Calculated properties

1. HfTeF2 in R3m: DFT (r2SCAN) E<sub>f</sub> -2.63 eV per atom
2. rhombohedral RbAsPo<sub>2</sub> in R-3m: r2SCAN+rVV10 E<sub>f</sub> -0.33 eV per atom
3. Rh2Fe3 in I4/mmm: DFT (LDA) (remark: doubtful: it includes the strain energy of another functional's geometry) E<sub>f</sub> 0.16 eV per atom
4. Pb4SSeTe2 in P4/mmm: vdW-DF-C09 (remark: doubtful: it includes the strain energy of another functional's geometry) E<sub>f</sub> -0.48 eV per atom